First-principles data

crystal & space group & theory & formation energy of a 5 nm nanoparticle from MLIP-relaxed slabs (no DFT relaxation) [eV/atom] \\
\hline
monoclinic KCa2Ta3O10 & P21/m, no. 11 & r²SCAN, with faces that a learned potential relaxed and DFT didn't & -3.078 \\